| crystal | space group | case | functional | Fröhlich scattering rate for holes in the pristine material at 600 K [per ps] | AMSET-predicted Seebeck coefficient α at n$_{h}$ = 10¹⁹ cm⁻³ and T = 600 K [uV/K] |
|---|---|---|---|---|---|
| GePbSnTe$_{3}$ | Cm | temperature: 600, bands: hse06, carriers: holes, doping: 19 | AMSET without the carriers' screening of phonons (r2SCAN's bands fitted to HSE06's, with spin-orbit coupling) | 63.1 | 314 |